Computed values

r2SCAN meta-GGA run on L10 NiCu (P4/mmm) finished: ∂P_a/∂T at constant strain at room temperature = 7.1 MPa/K, temperature derivative of thermal pressure in the b direction at room temperature = 7.1 MPa/K, temperature derivative of thermal pressure in the c direction at room temperature = 7.4 MPa/K